Simulation summary

According to r²SCAN+U, BiNiB$_3$O$_7$ [Aem2] has an electrons per atom (filled shells, B 2p) of 1.0, a band centre from the valence band top (filled shells, B 2p) of -6.14 eV, an electrons per atom (filled shells, O 2p) of 5.0 and a band centre from the valence band top (filled shells, O 2p) of -3.83 eV.

At the r²SCAN+rVV10 level, KTlBaCl$_6$ [P-31c] shows an electrons per atom (filled shells, K 3p) of 6.0, a band centre from the valence band top (filled shells, K 3p) of -11.05 eV, an electrons per atom (filled shells, Tl 6s) of 1.0, a band centre from the valence band top (filled shells, Tl 6s) of -5.46 eV, an electrons per atom (filled shells, Tl 6p) of 1.3 and an electrons per atom (filled shells, Ba 5p) of 6.0.

At the r2SCAN level, Zr$_5$Ge$_2$As$_2$ [Cmce] shows an electrons per atom (filled shells, As 4s) of 1.5, a band centre from the Fermi level (filled shells, As 4s) of -11.74 eV, an electrons per atom (filled shells, As 4p) of 3.7 and a band centre from the Fermi level (filled shells, As 4p) of -3.81 eV.

At the r2SCAN level, MgTi5Ga3 [P63/mcm] shows an electrons per atom (filled shells, Ti 3d) of 3.0, a band centre from the Fermi level (filled shells, Ti 3d) of -1.31 eV, an electrons per atom (filled shells, Ga 4s) of 1.2, a band centre from the Fermi level (filled shells, Ga 4s) of -6.81 eV, an electrons per atom (filled shells, Ga 4p) of 2.8 and a band centre from the Fermi level (filled shells, Ga 4p) of -2.47 eV.

According to r²SCAN+rVV10, InSb$_2$S$_4$Cl [C2/m] has an electrons per atom (filled shells, In 5s) of 0.9, a band centre from the valence band top (filled shells, In 5s) of -6.14 eV, an electrons per atom (filled shells, In 5p) of 1.5, an electrons per atom (filled shells, Sb 5s) of 1.9, a band centre from the valence band top (filled shells, Sb 5s) of -7.90 eV and an electrons per atom (filled shells, Sb 5p) of 2.3.

According to r2SCAN, CrFeRuSi [F-43m] has an electrons per atom (filled shells, Si 3p) of 2.9 and a band centre from the valence band top (filled shells, Si 3p) of -4.66 eV.

According to r²SCAN+rVV10, C$_{22}$H$_{15}$Cl$_2$O$_6$P [P1] has an electrons per atom (filled shells, O 2p) of 4.7, a band centre from the valence band top (filled shells, O 2p) of -3.30 eV, an electrons per atom (filled shells, Cl 3p) of 5.1 and a band centre from the valence band top (filled shells, Cl 3p) of -1.86 eV.

According to r2SCAN, Li2ZnGeO4 [Pmn21] has an electrons per atom (filled shells, Zn 3d) of 9.9, a band centre from the valence band top (filled shells, Zn 3d) of -3.74 eV, an electrons per atom (filled shells, Ge 4s) of 0.5, a band centre from the valence band top (filled shells, Ge 4s) of -6.48 eV, an electrons per atom (filled shells, Ge 4p) of 1.0 and a band centre from the valence band top (filled shells, Ge 4p) of -3.56 eV.

At the r2SCAN level, La(SH)S [P2$_1$/m] shows an electrons per atom (filled shells, La 5d) of 1.7, an electrons per atom (filled shells, La 4f) of 0.2, a band centre from the valence band top (filled shells, La 4f) of -0.97 eV, an electrons per atom (filled shells, H 1s) of 0.5, a band centre from the valence band top (filled shells, H 1s) of -4.74 eV and an electrons per atom (filled shells, S 3p) of 4.7.

At the r²SCAN+rVV10 level, Tl$_9$YTe$_6$ [I4/m] shows an electrons per atom (filled shells, Te 5p) of 4.4 and a band centre from the valence band top (filled shells, Te 5p) of -1.98 eV.

At the r2SCAN level, CuMo2SbO8 [C2/c] shows an electrons per atom (filled shells, Sb 5p) of 1.4, a band centre from the valence band top (filled shells, Sb 5p) of -4.79 eV, an electrons per atom (filled shells, O 2p) of 4.8 and a band centre from the valence band top (filled shells, O 2p) of -4.71 eV.

At the r2SCAN level, AmB$_2$O$_4$Cl [P-1] shows an electrons per atom (filled shells, O 2p) of 4.8, a band centre from the valence band top (filled shells, O 2p) of -4.81 eV, an electrons per atom (filled shells, Cl 3p) of 5.4 and a band centre from the valence band top (filled shells, Cl 3p) of -2.23 eV.

According to r2SCAN, K$_2$PtIn$_2$O$_6$ [C2/m] has an electrons per atom (filled shells, In 5p) of 0.7, a band centre from the valence band top (filled shells, In 5p) of -3.55 eV, an electrons per atom (filled shells, O 2p) of 5.0 and a band centre from the valence band top (filled shells, O 2p) of -2.76 eV.

At the r2SCAN level, Eu$_5$Pb$_3$ [I4/mcm] shows an electrons per atom (filled shells, Pb 6p) of 2.9 and a band centre from the Fermi level (filled shells, Pb 6p) of -1.25 eV.

At the r²SCAN+U level, V3Mo(PO4)6 [P1] shows an electrons per atom (filled shells, Mo 4d) of 3.6, a band centre from the valence band top (filled shells, Mo 4d) of -3.96 eV, an electrons per atom (filled shells, V 3d) of 2.8, a band centre from the valence band top (filled shells, V 3d) of -4.99 eV, an electrons per atom (filled shells, P 3p) of 1.0 and a band centre from the valence band top (filled shells, P 3p) of -6.39 eV.

At the r2SCAN level, CsGaGeO4 [P63] shows an electrons per atom (filled shells, Cs 5p) of 5.9, a band centre from the valence band top (filled shells, Cs 5p) of -5.67 eV, an electrons per atom (filled shells, Ga 4s) of 0.4, a band centre from the valence band top (filled shells, Ga 4s) of -5.95 eV, an electrons per atom (filled shells, Ga 4p) of 0.8 and a band centre from the valence band top (filled shells, Ga 4p) of -3.36 eV.